Formula	Space group	Method	Result
orthorhombic NbVO4	No. 65	PET-OMat-S (machine-learned potential)	cell volume V (Z = 2) 139.5 Å³; volume per atom 11.62 Å³
TaWN2	P3m1	SCAN	unit cell volume 48.89 Å³; number of formula units Z 1
KBaSF	P4/nmm	PBEsol	volume of the unit cell (Z = 2) 197.6 Å³; volume per atom 24.70 Å³
monoclinic GaKTe2	No. 15	r2SCAN+rVV10	unit-cell volume (64 atoms) 2243 Å³
tetragonal Zn2MgCdTe4	No. 82	PBEsol	unit-cell volume 491.3 Å³; number of formula units Z 2
alpha-ZrSi	Pnma	vdW-DF3-opt2	volume of the conventional unit cell (Z = 4) 140.4 Å³
cubic Cd4Se3S	No. 215	PBEsol	cell volume (8 atoms) 218.7 Å³
orthorhombic SrK2Cl4	No. 55	r2SCAN+rVV10	cell volume V 428.8 Å³; number of atoms in the cell 14; volume per atom 30.63 Å³
GaAl3InBP6	Cm	PET-MAD-S 1.6+D3(BJ) (machine-learned potential)	unit cell volume 467.6 Å³; number of atoms in the cell 24
triclinic C18H12N2O2	No. 2	r2SCAN+rVV10	cell volume 315.9 Å³; number of atoms in the cell 34
tetragonal NbCuGe	No. 139	r²SCAN	unit cell volume 177.0 Å³; number of atoms in the cell 12
trigonal Ti6As	No. 162	LDA	volume of the conventional unit cell (7 atoms) 121.8 Å³
cubic HgCdBe6Te8	No. 216	SCAN	volume of the unit cell 1616 Å³; number of atoms in the cell 64
orthorhombic SnTiCa2O6	No. 38	MACE-MPA-0 (machine-learned potential)	volume of the conventional unit cell 259.6 Å³; number of atoms in the cell 20
HgMgSeTe	Pmn21	SevenNet-l3i5 (machine-learned potential)	cell volume (8 atoms) 256.2 Å³
tetragonal Pd5FeV2	No. 139	BEEF-vdW	unit cell volume 235.7 Å³; number of formula units Z 2